Simulation summary

crystal & space group & case & theory & remark & result \\
\hline
CsKMg$_2$P$_2$ & P4mm, No. 99 & - & r2SCAN+rVV10 & - & 5p orbital population per Cs atom (occupied states) 5.9; occupied Cs 5p band center relative to the valence band maximum -9.12 eV; 3p orbital population per K atom (occupied states) 6.0; occupied K 3p band center relative to the valence band maximum -14.71 eV; 3p orbital population per P atom (occupied states) 5.0; occupied P 3p band center relative to the valence band maximum -1.30 eV \\
a-O$_{60}$Sc$_{40}$ & - & point defect $\mathrm{C_{i}}$, averaged over sites & DFT-HSE06 & this method missed its lab check; a learned potential made the glass & unrelaxed charge transition level from E$_{VBM}$, -2 → -1 in the -2 geometry 2.34 eV; vertical transition level (-2 → -1), depth below the conduction band minimum 3.14 eV; unrelaxed charge transition level from E$_{VBM}$, -3 → -2 in the -3 geometry 2.23 eV; vertical transition level (-3 → -2), depth below the conduction band minimum 3.26 eV; unrelaxed charge transition level from E$_{VBM}$, -3 → -4 in the -3 geometry 4.95 eV; vertical transition level (-3 → -4), depth below the conduction band minimum 0.54 eV \\
MgSe$_2$Zn & P-4m2, No. 115 & absolute temperature 300 K & r2SCAN+rVV10 & - & wavenumber below which vibrational modes carry 50% of the heat current 47 cm⁻¹; wavenumber below which vibrational modes carry 90% of the heat current 96 cm⁻¹ \\
Bi$_2$PZr$_6$ & P-62m, No. 189 & - & DFT-r2SCAN & - & superconducting Tc (mu* = 0.10) 4.0 K; superconducting Tc (mu* = 0.16) 1.8 K \\
AsSSm & Pnma, No. 62 & - & DFT-r2SCAN & - & density of states at the Fermi level 0.006 per eV per atom \\
Pt$_2$Zr$_3$ & I4/mmm, No. 139 & - & DFT-r2SCAN & - & density 11.33 g/cc; E$_{coh}$ per atom 6.52 eV atom⁻¹; DOS(E$_F$) 0.822 per eV per atom \\
amorphous Co61B23P10Sc6 & - & - & DFT-r2SCAN & a learned potential made the glass & density 7.235 g/cc; energy of formation from the elements -0.194 eV atom⁻¹ \\
O$_8$Si$_3$Sn & P-4, No. 81 & - & rigid-ion Morse (force field) & doubtful & lowest q = 0 optical phonon frequency ν$_{opt}$ (minus sign if imaginary) -58.29 cm⁻¹ \\
IrRuSn$_6$ & C2/m, No. 12 & - & DFT-r2SCAN & - & calculated bandgap energy 0.00 eV \\
Zr5NbN6 & C2/m & - & DFT-r2SCAN & - & unscreened Drude plasma energy 6.44 eV; minimum unscreened plasma energy over polarizations 6.14 eV; ħω of the lowest plasmon 3.45 eV; width of the transparency window above the plasmon 0.00 eV; localised surface plasmon Q factor (−ε$_1$/ε$_2$) for 633 nm light 3.7; solar absorptance α$_s$ (opaque) 15 % \\
ErBiO3 & Ibca & - & r2SCAN+rVV10 & - & density 9.04 g/cc; formation energy with respect to competing phases 73 meV per atom \\
Ta$_{14}$W & P4$_2$/mnm, No. 136 & - & DFT-r2SCAN & - & Fermi-level DOS projected onto Ta 5d orbitals (per eV per Ta atom) 0.56; Fermi-level DOS projected onto W 5d orbitals (per eV per W atom) 0.30 \\